Calculated properties

Crystal  Space group  Method  Result
MgCd2HgSeTe3  Cm  AM05  unit-cell volume 527.4 Å³; number of formula units Z 2
Sr5PbO6  C2/m  DFT (r2SCAN)  unit-cell volume 413.8 Å³; number of formula units Z 2
FeB-type hafnium monosilicide  -  DFT (PBEsol)  unit-cell volume (Z = 4) 133.4 Å³
orthorhombic Si$_2$GeO$_6$  C222, #21  DFT (PBEsol)  unit-cell volume 263.8 Å³; number of formula units Z 2
K2Sn2S5  C2/c  revPBE+D3  unit-cell volume 929.9 Å³; number of formula units Z 4
tetragonal Al$_2$GaBN$_4$  I$\bar{4}$, #82  AM05  unit-cell volume 149.7 Å³; number of formula units Z 2
cubic TlRhNbLi  F$\bar{4}$3m, #216  DFT (r2SCAN)  unit-cell volume (16 atoms) 257.0 Å³; volume per atom 16.06 Å³
TaTi3C2N2  P3m1  DFT (PBEsol)  unit-cell volume 82.95 Å³; number of formula units Z 1
orthorhombic Ti$_7$ZrN$_4$  Imm2, #44  PET-OMat-S (machine-learned potential)  unit-cell volume 310.4 Å³; number of formula units Z 2
orthorhombic TiAsTe  Immm, #71  DFT (PBEsol)  unit-cell volume (12 atoms) 234.2 Å³
AlSb  F-43m  DFT (PBEsol)  unit-cell volume 234.7 Å³; number of formula units Z 4
HfZrSn2Se8  P-1  r2SCAN+D3(BJ)  unit-cell volume 316.3 Å³; number of formula units Z 1
orthorhombic AuNa$_2$As  Cmcm, #63  DFT (PBE)  unit-cell volume 373.0 Å³; number of atoms in the cell 16
cubic InZnNiPd  F$\bar{4}$3m, #216  MACE-MPA-0 (machine-learned potential)  unit-cell volume (Z = 4) 242.8 Å³
AgAl  Pmmn  DFT (r2SCAN)  unit-cell volume (4 atoms) 65.23 Å³
tetragonal Hg$_2$Cd$_3$SeTe$_4$  I$\bar{4}$m2, #119  SG4  unit-cell volume 664.6 Å³; number of formula units Z 2
Dy1 Ni1 Sn4  Cmmm  DFT (r2SCAN)  unit-cell volume (Z = 4) 554.4 Å³
cubic ordered BaHf$_{0.5}$Zr$_{0.5}$O$_3$  Fm$\bar{3}$m, #225  DFT (PBEsol)  unit-cell volume 581.4 Å³; number of atoms in the cell 40
cubic BaTiO3  Pm-3m  WC  unit-cell volume (Z = 1) 63.16 Å³
monoclinic NbAlSc$_2$O$_7$  Cm, #8  DFT (PBEsol)  unit-cell volume 284.9 Å³; number of formula units Z 2
In7GaN5Sb3  R3m  DFT (r2SCAN)  unit-cell volume (hexagonal axes) 1013 Å³; number of formula units Z 3
SrRhPb3  I4mm  DFT (r2SCAN)  unit-cell volume 284.7 Å³; number of formula units Z 2; volume per atom 28.47 Å³
tetragonal AuRuNb$_2$  P4/mmm, #123  DFT (r2SCAN)  unit-cell volume (4 atoms) 66.56 Å³
hexagonal InPdLa  P$\bar{6}$m2, #187  SCAN+rVV10  unit-cell volume 75.01 Å³; number of atoms in the cell 3; volume per atom 25.00 Å³
tetragonal GaMnPt$_2$  I4/mmm, #139  DFT (r2SCAN)  unit-cell volume 117.1 Å³; number of formula units Z 2
orthorhombic BiTlSCl$_2$  Pnma, #62  r2SCAN+rVV10  unit-cell volume (Z = 4) 560.8 Å³; volume per atom 28.04 Å³
NaCl-type scandium antimonide  -  DFT (LDA)  unit-cell volume (Z = 4) 190.5 Å³
orthorhombic potassium oxide  Pnma, #62  DFT (PBEsol)  unit-cell volume 236.1 Å³; number of atoms in the cell 12
VNbCN  P3m1  DFT (PBE)  unit-cell volume 39.66 Å³; number of atoms in the cell 4
tetragonal InAg$_2$Mg$_3$  P4/mmm, #123  SG4  unit-cell volume (6 atoms) 115.2 Å³
Ag2Zn3Al3  R32  DFT (r2SCAN)  unit-cell volume (hexagonal axes, Z = 3) 379.2 Å³
cubic Cu$_3$SbTe$_4$  P$\bar{4}$3m, #215  DFT (PBEsol)  unit-cell volume 190.9 Å³; number of formula units Z 1